formula  symmetry  theory  result
Cu(AsF6)2  P-1  r2SCAN+rVV10  percent expansion of the a axis for 1% volume expansion 0.43; per cent change in b-axis length for a unit-cell volume change of 1 per cent 0.18; Δc/c (%) per 1% ΔV/V 0.40
Ba4Br6O  P63mc  r2SCAN+rVV10  percent expansion of the a axis for 1% volume expansion 0.26; Δc/c (%) per 1% ΔV/V 0.49
CrB-type LaGa  Cmcm  DFT-r2SCAN  percent expansion of the a axis for 1% volume expansion 0.33; per cent change in b-axis length for a unit-cell volume change of 1 per cent 0.36; Δc/c (%) per 1% ΔV/V 0.31
GePdSc  P-62m  DFT-r2SCAN  percent expansion of the a axis for 1% volume expansion 0.33; Δc/c (%) per 1% ΔV/V 0.35
LiNb3O8  P21/c  DFT-r2SCAN  percent expansion of the a axis for 1% volume expansion 0.36; per cent change in b-axis length for a unit-cell volume change of 1 per cent 0.26; Δc/c (%) per 1% ΔV/V 0.33
Ba3N2O12Si6  P-3  DFT-r2SCAN  percent expansion of the a axis for 1% volume expansion 0.25; Δc/c (%) per 1% ΔV/V 0.50
orthorhombic inverse perovskite Ca3OSi  Pnma  DFT-r2SCAN  percent expansion of the a axis for 1% volume expansion 0.33; per cent change in b-axis length for a unit-cell volume change of 1 per cent 0.35; Δc/c (%) per 1% ΔV/V 0.32
O5VY2  C2/c  r2SCAN+U  percent expansion of the a axis for 1% volume expansion 0.14; per cent change in b-axis length for a unit-cell volume change of 1 per cent 0.46; Δc/c (%) per 1% ΔV/V 0.39
CeCuSi  P63/mmc  DFT-r2SCAN  percent expansion of the a axis for 1% volume expansion 0.29; Δc/c (%) per 1% ΔV/V 0.42
Cu2O8Sr5  I4/mmm  DFT-r2SCAN  percent expansion of the a axis for 1% volume expansion 0.31; Δc/c (%) per 1% ΔV/V 0.37
L-LiO8Ta3  -  DFT-r2SCAN  percent expansion of the a axis for 1% volume expansion 0.35; per cent change in b-axis length for a unit-cell volume change of 1 per cent 0.28; Δc/c (%) per 1% ΔV/V 0.34
Mg3MoO6  R-3  DFT-r2SCAN  percent expansion of the a axis for 1% volume expansion 0.30; Δc/c (%) per 1% ΔV/V 0.41